Computed values

[r2SCAN] Pt₅InP (P4/mmm): magnetic moment per atom = 0.00 Bohr magnetons per atom